Ag2 Se1 Si1 Te2 [Cmc21]
functional: r2SCAN
cell volume (24 atoms): 681.8 Å³

O3-NaScO2
functional: LDA
cell volume (hexagonal axes): 133.6 Å³
number of atoms in the cell: 12
volume per atom: 11.14 Å³

ordered Cd0.5Zn0.5S [P3m1]
functional: r2SCAN
cell volume: 89.10 Å³
number of atoms in the cell: 4
volume per atom: 22.27 Å³

InGa2AlAsSb3 [Cm]
functional: r2SCAN
cell volume (16 atoms): 461.1 Å³

C1 N3 Nb2 Ti2 [P4mm]
functional: PET-OMat-S (machine-learned potential)
cell volume (Z = 1): 84.11 Å³

Re1 Ti1 V1 [Imma]
functional: PBEsol
cell volume (12 atoms): 180.8 Å³

Pt2 Sn1 Y1 [P63/mmc]
functional: PBEsol
cell volume: 157.8 Å³
number of formula units Z: 2

Cu5 Sb1 Sc1 [P4/mmm]
functional: r2SCAN
cell volume (7 atoms): 109.7 Å³
volume per atom: 15.67 Å³